DFT results

Nb₄Mo in I4/m, No. 87; DFT-r2SCAN; G-modulus 34.8 GPa; Young's modulus (Y) 98.3 GPa; Poisson coefficient 0.41; D_calc 8.89 g cm⁻³; bulk modulus 190 GPa; Ranganathan–Ostoja-Starzewski anisotropy index 1.8
NH4BAsO4F in Cc; r2SCAN+rVV10; G-modulus 25.8 GPa; Young's modulus (Y) 64.2 GPa; Poisson coefficient 0.24; D_calc 2.80 g cm⁻³; bulk modulus 39.1 GPa; Ranganathan–Ostoja-Starzewski anisotropy index 0.50
LaPd₂In₃ in P6/mmm, No. 191; DFT-r2SCAN; G-modulus 42.1 GPa; Young's modulus (Y) 110 GPa; Poisson coefficient 0.30; D_calc 8.70 g cm⁻³; bulk modulus 92.4 GPa; Ranganathan–Ostoja-Starzewski anisotropy index 0.10
SrBi2O(BO3)2 in P63/m; DFT-r2SCAN; G-modulus 36 GPa; Young's modulus (Y) 92 GPa
Cu₄FeSe₄ in I4̄2m, No. 121; DFT-r2SCAN; G-modulus 26.4 GPa; Young's modulus (Y) 70.4 GPa; Poisson coefficient 0.33; D_calc 6.02 g cm⁻³; bulk modulus 70.4 GPa; Ranganathan–Ostoja-Starzewski anisotropy index 0.43
BaZnInGa₂ in Imm2, No. 44; DFT-r2SCAN; G-modulus 30.1 GPa; Young's modulus (Y) 75.2 GPa; Poisson coefficient 0.25; D_calc 6.37 g cm⁻³; bulk modulus 49.5 GPa; Ranganathan–Ostoja-Starzewski anisotropy index 0.47
VNiCuZn in P4mm, No. 99; DFT-r2SCAN; G-modulus 67.5 GPa; Young's modulus (Y) 177 GPa; Poisson coefficient 0.31; D_calc 8.18 g cm⁻³; bulk modulus 158 GPa; Ranganathan–Ostoja-Starzewski anisotropy index 1.9
Ca₆Si₆O₁₇(OH)₂ xonotlite in P1̄, No. 2; DFT-r2SCAN; G-modulus 48 GPa; Young's modulus (Y) 119 GPa
SmGaTe₂ in R3̄m, No. 166; DFT-r2SCAN; G-modulus 24 GPa; Young's modulus (Y) 57 GPa
SrCaMgAs₂ in Cmc2₁, No. 36; r2SCAN+rVV10; G-modulus 31.2 GPa; Young's modulus (Y) 76.2 GPa; Poisson coefficient 0.22; D_calc 3.81 g cm⁻³; bulk modulus 42.6 GPa; Ranganathan–Ostoja-Starzewski anisotropy index 0.82
VTc in Pm3̄m, No. 221; DFT-PBEsol; G-modulus 135 GPa; Young's modulus (Y) 348 GPa
LuNiP in P6₃/mmc, No. 194; DFT-r2SCAN; G-modulus 71.6 GPa; Young's modulus (Y) 183 GPa; Poisson coefficient 0.28; D_calc 9.23 g cm⁻³; bulk modulus 134 GPa; Ranganathan–Ostoja-Starzewski anisotropy index 0.25
Sr₃RhO₆ in R3̄, No. 148; DFT-r2SCAN; G-modulus 33.3 GPa; Young's modulus (Y) 89.6 GPa; Poisson coefficient 0.35; D_calc 4.85 g cm⁻³; bulk modulus 97.0 GPa; Ranganathan–Ostoja-Starzewski anisotropy index 0.40
V₇Ge in Pm3̄, No. 200; DFT-PBEsol; G-modulus 89 GPa; Young's modulus (Y) 231 GPa
Y₃Ni₆Ge₅ in Immm, No. 71; DFT-r2SCAN; G-modulus 61 GPa; Young's modulus (Y) 159 GPa
BaNiMo₂O₈ in R3̄, No. 148; r2SCAN+U; G-modulus 27.9 GPa; Young's modulus (Y) 70.6 GPa; Poisson coefficient 0.26; D_calc 5.03 g cm⁻³; bulk modulus 46.8 GPa; Ranganathan–Ostoja-Starzewski anisotropy index 1.8